DFT results

## CsKGe2Cl6 in P4/mmm
MACE-MPA-0 (machine-learned potential) results
cell volume: 299.7 Å³
number of atoms in the cell: 10

## Au2CaSiS4 in Pmn2_1
DFT-r2SCAN results
volume of the conventional unit cell: 376.4 Å³
number of formula units Z: 2

## TaMoCN in P3m1
DFT-PBEsol results
unit cell volume: 168.4 Å³
number of atoms in the cell: 16
volume per atom: 10.53 Å³

## Zr9C6As4 in R-3m
DFT-r2SCAN results
volume of the conventional unit cell (hexagonal axes, Z = 3): 906.3 Å³
volume per atom: 15.90 Å³

## CoFe in R-3m
DFT-PBE results
cell volume V (hexagonal axes, 6 atoms): 68.45 Å³

## Mn2FeCoAl2 in P4mm
DFT-PBEsol results
cell volume V: 68.12 Å³
number of atoms in the cell: 6
volume per atom: 11.35 Å³

## KNa3H4 in Pm-3m
rev-vdW-DF2 results
cell volume V: 131.1 Å³
number of formula units Z: 1

## LiCo2O4 in C2/c
r2SCAN+U results
unit cell volume: 253.1 Å³
number of atoms in the cell: 28

## Tl2Ti2O7 in Fd-3m
DFT-HSE06 results
volume of the unit cell (Z = 8): 1024 Å³
volume per atom: 11.64 Å³

## Pd4Ag5 in I4/mmm
PET-OMAD-S (machine-learned potential) results
unit-cell volume: 281.5 Å³
number of formula units Z: 2
volume per atom: 15.64 Å³

## NbRh8 in I4/mmm
OFR2 results
volume of the unit cell (Z = 2): 250.6 Å³

## Sr2CuNiCoFeN4 in P2
DFT-r2SCAN results
volume of the unit cell: 275.8 Å³
number of atoms in the cell: 20
volume per atom: 13.79 Å³

## Cs7Zn12InSe16 in P1
r2SCAN+rVV10 results
volume of the conventional unit cell: 1022 Å³
number of formula units Z: 1

## Zn2GaO2N in Cmc2_1
DFT-r2SCAN results
unit cell volume (Z = 4): 280.8 Å³
volume per atom: 11.70 Å³

## BaNaAgSnSe4 in C2
DFT-PBE results
cell volume V (Z = 2): 478.8 Å³

## Al6SbPAs4 in Cm
DFT-PBE results
unit cell volume (24 atoms): 577.6 Å³
volume per atom: 24.07 Å³

## Ba2RuO6 in P-1
DFT-r2SCAN results
cell volume V (Z = 4): 594.0 Å³

## Ti2S in P-62m
DFT-r2SCAN results
unit cell volume: 127.6 Å³
number of formula units Z: 3

## MnP-type platinum silicide
PET-MAD-S 1.6 (machine-learned potential) results
unit cell volume (Z = 4): 121.3 Å³

## LiYTe2 in P-3m1
DFT-r2SCAN results
unit cell volume: 115.4 Å³
number of formula units Z: 1
volume per atom: 28.86 Å³

## Pd3Ge2O5 in Cm
DFT-r2SCAN results
volume of the unit cell (Z = 16): 1786 Å³

## VCr2Ni9 in P4/mmm
DFT-r2SCAN results
cell volume V: 131.8 Å³
number of formula units Z: 1

## Cs3SbO4 in Imm2
DFT-r2SCAN results
cell volume: 423.3 Å³
number of atoms in the cell: 16

## Pb2S3 in P21/c
DFT-PBEsol results
volume of the conventional unit cell: 498.6 Å³
number of atoms in the cell: 20
volume per atom: 24.93 Å³